| Crystal | Space group | Method | Result |
|---|---|---|---|
| monoclinic RuCrSr₂O₆ | C2/m, no. 12 | r2SCAN meta-GGA | unit cell volume 234.2 Å³; number of atoms in the cell 20; volume per atom 11.71 Å³ |
| AsGa<sub>2</sub>In<sub>4</sub>Sb<sub>5</sub> | Pmm2 | MS-B86bl | unit cell volume (12 atoms) 388.0 Å³ |
| GeO<sub>8</sub>Si<sub>3</sub> | C2 | rigid-ion Morse (force field) | unit cell volume (24 atoms) 347.7 Å³ |
| monoclinic AuCsBr₄ | P2₁/c, no. 14 | DFT (PBE) | unit cell volume 492.1 Å³; number of atoms in the cell 12 |
| La-Cu compound LaCu<sub>2</sub> | P6/mmm | DFT (PBEsol) | unit cell volume (Z = 1) 59.25 Å³ |
| α-lithium aluminate | - | revPBE | unit cell volume (hexagonal axes, Z = 3) 101.7 Å³ |
| Hf-Mo compound HfMo<sub>3</sub> | P4/mmm | r²SCAN+SOC | unit cell volume 66.59 Å³; number of atoms in the cell 4 |
| Ti<sub>5</sub>MoN<sub>6</sub> (titanium molybdenum nitride) | C2/m | GFN1-xTB (tight binding) | unit cell volume (24 atoms) 218.2 Å³; volume per atom 9.092 Å³ |
| MgZnBe<sub>2</sub>Te<sub>4</sub> (magnesium zinc beryllium telluride) | P2<sub>1</sub> | r2SCAN meta-GGA | unit cell volume (16 atoms) 425.9 Å³; volume per atom 26.62 Å³ |
| TiNb2C | Pmn21 | DFT (PBEsol) | unit cell volume (8 atoms) 115.1 Å³ |
| Ag3NbS3Se | R3m | r2SCAN meta-GGA | unit cell volume (hexagonal axes) 676.4 Å³; number of formula units Z 3; volume per atom 28.18 Å³ |
| perovskite CrInO<sub>3</sub> | - | r²SCAN+U | unit cell volume (20 atoms) 210.4 Å³ |
| Al<sub>2</sub>PSb | R-3m | DFT (PBEsol) | unit cell volume (hexagonal axes) 231.2 Å³; number of formula units Z 3 |
| hafnium germanate | Pmn2<sub>1</sub> | DFT (PBEsol) | unit cell volume 130.6 Å³; number of atoms in the cell 12 |
| La-In-Al compound La<sub>9</sub>InAl<sub>2</sub> | P4/mmm | r2SCAN meta-GGA | unit cell volume (Z = 1) 379.4 Å³ |
| Ca-Mn-Bi compound CaMn<sub>2</sub>Bi<sub>2</sub> | P-3m1 | r²SCAN+rVV10 | unit cell volume 138.3 Å³; number of formula units Z 1 |
| CGe<sub>3</sub>Si<sub>4</sub> | Cm | r2SCAN meta-GGA | unit cell volume 291.4 Å³; number of atoms in the cell 16; volume per atom 18.21 Å³ |
| As<sub>3</sub>B<sub>3</sub>SeZn | R3m | r2SCAN meta-GGA | unit cell volume (hexagonal axes) 381.4 Å³; number of atoms in the cell 24 |
| SrCaO<sub>4</sub> (strontium calcium oxide) | P2/c | DFT (PBEsol) | unit cell volume 162.9 Å³; number of atoms in the cell 12; volume per atom 13.58 Å³ |
| palladium silicide | Pnnm | PET-MAD-S 1.6 (machine-learned potential) | unit cell volume 89.04 Å³; number of atoms in the cell 6; volume per atom 14.84 Å³ |
| In5NP3As | R3m | MACE-MPA-0 (machine-learned potential) | unit cell volume (hexagonal axes) 747.2 Å³; number of formula units Z 3 |
| Hf2S3Te | Pm | rev-vdW-DF2 | unit cell volume 148.5 Å³; number of formula units Z 1 |
| Ta-V-Ga compound TaVGa<sub>2</sub> | Pm | DFT (PBEsol) | unit cell volume (Z = 1) 60.38 Å³; volume per atom 15.09 Å³ |
| ZrAl<sub>8</sub>C<sub>7</sub> (zirconium aluminum carbide) | R-3m | r2SCAN meta-GGA | unit cell volume (hexagonal axes, Z = 3) 559.7 Å³ |
| delafossite CuO<sub>2</sub>Sc | R-3m | MACE-MPA-0 (machine-learned potential) | unit cell volume (hexagonal axes, Z = 3) 157.4 Å³ |
| AsIn<sub>4</sub>N<sub>2</sub>P | P-42m | PET-OMAD-S (machine-learned potential) | unit cell volume 164.9 Å³; number of atoms in the cell 8; volume per atom 20.61 Å³ |
| Mn-Ga compound Mn<sub>3</sub>Ga | Fm-3m | PET-OMat-S (machine-learned potential) | unit cell volume 192.9 Å³; number of atoms in the cell 16 |
| PbSnBr<sub>6</sub> (lead tin bromide) | P312 | rev-vdW-DF2 | unit cell volume (Z = 1) 285.1 Å³ |
| RbMgAs (rubidium magnesium arsenide) | P4/nmm | HSE06 hybrid DFT | unit cell volume 172.8 Å³; number of atoms in the cell 6 |
| yttrium hexaboride | Pm-3m | r²SCAN+rVV10 | unit cell volume 68.21 Å³; number of formula units Z 1; volume per atom 9.744 Å³ |
| AgGaS2 | Pmn21 | DFT-LDA | unit cell volume (8 atoms) 165.9 Å³; volume per atom 20.74 Å³ |
| HfZnGa | P-62m | PET-OMat-S (machine-learned potential) | unit cell volume (9 atoms) 154.6 Å³ |